## Y6Bi3SbTe2 [C2/m]
r2SCAN+rVV10 results
density of states at the Fermi level with spin-orbit coupling: 0.31 per eV per atom

## MgSn2Bi [P2_1/m]
r2SCAN+rVV10 results
density of states at the Fermi level with spin-orbit coupling: 0.34 per eV per atom

## Fe2CoPt9 [P4/mmm]
DFT (r2SCAN) results
density of states at the Fermi level with spin-orbit coupling: 0.81 per eV per atom
cohesion energy calculated with SO coupling: 5.24 eV atom⁻¹

## Sc4CuAu2Zn [R-3m]
DFT (r2SCAN) results
density of states at the Fermi level with spin-orbit coupling: 0.59 per eV per atom